formula & symmetry & functional & result \\
\hline
Ge1 Pd1 Ti1 & P4/nmm, #129 & SevenNet-l3i5 (machine-learned potential) & volume of the conventional unit cell 98.57 Å³; number of atoms in the cell 6 \\
Sn5Ge4Si & Cm & r²SCAN & volume of the conventional unit cell 565.2 Å³; number of formula units Z 2 \\
Gd2CrO6 & I-42m & r²SCAN & volume of the conventional unit cell (18 atoms) 252.7 Å³; volume per atom 14.04 Å³ \\
Cl4 K2 Pd1 & P4/mmm, #123 & r²SCAN & volume of the conventional unit cell (Z = 1) 204.6 Å³ \\
ordered GeSe$_{0.5}$S$_{0.5}$ & Pmc2$_{1}$, #26 & r2SCAN+D4 & volume of the conventional unit cell 181.0 Å³; number of atoms in the cell 8; volume per atom 22.62 Å³ \\
Sn3Ge12Pb & P3m1 & SCAN+rVV10 & volume of the conventional unit cell 410.3 Å³; number of formula units Z 1; volume per atom 25.64 Å³ \\
Nb1 O1 Ti2 & P2$_{1}$, #4 & r2SCAN+rVV10 & volume of the conventional unit cell 216.3 Å³; number of formula units Z 4 \\
NiSi2 & I4/mcm & HISS & volume of the conventional unit cell 142.9 Å³; number of formula units Z 4 \\
tetradymite-type Bi$_{2}$Te$_{2}$Se & R$\bar{3}$m, #166 & PBE+D3(BJ) & volume of the conventional unit cell (hexagonal axes) 475.8 Å³; number of atoms in the cell 15 \\
Au1 Pb1 Pd2 & P4/mmm, #123 & r²SCAN & volume of the conventional unit cell 71.28 Å³; number of formula units Z 1 \\
Au4 In1 Pb1 Ti6 & I4/mmm, #139 & PBEsol & volume of the conventional unit cell (Z = 2) 414.2 Å³ \\
Cd2 Hg1 Se3 & P3m1, #156 & r2SCAN+D4 & volume of the conventional unit cell 173.1 Å³; number of atoms in the cell 6 \\
Al1 Pt2 Si1 Zn4 & P$\bar{6}$m2, #187 & r2SCAN+SOC & volume of the conventional unit cell (Z = 1) 121.6 Å³; volume per atom 15.20 Å³ \\
Cu2 Ni1 & Immm, #71 & PET-OMat-S (machine-learned potential) & volume of the conventional unit cell (Z = 2) 68.22 Å³; volume per atom 11.37 Å³ \\
Co1 Ni1 Pd2 Sb8 & P$\bar{1}$, #2 & PBEsol & volume of the conventional unit cell 253.4 Å³; number of atoms in the cell 12 \\
Hg3 Te5 Zn2 & I$\bar{4}$m2, #119 & LDA & volume of the conventional unit cell 624.7 Å³; number of formula units Z 2 \\